| Compound | Symmetry | Functional | Remark | Result |
|---|---|---|---|---|
| stannite-type Cu2CdSnTe4 | - | PBEsol | doubtful: it relaxed to a cell whose proportions differ from the given one's by over 8% | cell volume V (Z = 2) 471.1 Å³ |
| Lu3ZrN4 | Cmmm | r2SCAN | - | cell volume V 205.6 Å³; number of atoms in the cell 16 |
| Ge4SbAsTe4 | R-3m | r2SCAN+rVV10 | - | cell volume V (hexagonal axes, 30 atoms) 777.9 Å³; volume per atom 25.93 Å³ |
| Sc2OsPd | P4/mmm | PET-OMat-S (machine-learned potential) | - | cell volume V (4 atoms) 69.73 Å³ |
| VMnAs | P4/nmm | r2SCAN | - | cell volume V (Z = 2) 89.52 Å³; volume per atom 14.92 Å³ |
| BeHgZnTe3 | Cm | PBEsol | - | cell volume V (12 atoms) 332.5 Å³ |
| La2H4BrCl | P2/m | BEEF-vdW | - | cell volume V (16 atoms) 304.5 Å³ |
| GaAlTe3 | Cc | r2SCAN | - | cell volume V (20 atoms) 645.6 Å³; volume per atom 32.28 Å³ |
| NaTl11Pa4F32 | Amm2 | PBE0 | - | cell volume V (96 atoms) 1859 Å³ |
| CsCl-type ZrOs | - | PBE | - | cell volume V (Z = 1) 35.30 Å³; volume per atom 17.65 Å³ |
| K2Mg3H8 | Cmmm | r2SCAN | - | cell volume V (Z = 2) 319.0 Å³ |
| Zr2Ni6Cu | C2/m | r2SCAN | - | cell volume V 230.0 Å³; number of formula units Z 2 |
| SO2 (sulfur(IV) oxide) | P212121 | rVV10 | doubtful: two programs disagree under rVV10 | cell volume V (12 atoms) 204.6 Å³ |
| ErMoO4Br | P-1 | HSE06 | - | cell volume V 492.2 Å³; number of atoms in the cell 28; volume per atom 17.58 Å³ |
| Hf3Al | Pm-3n | r2SCAN+D3(BJ)-ATM | - | cell volume V (Z = 2) 162.2 Å³; volume per atom 20.27 Å³ |
| KHgCl3 | Pm-3m | PET-OMAD-S (machine-learned potential) | - | cell volume V 142.2 Å³; number of formula units Z 1 |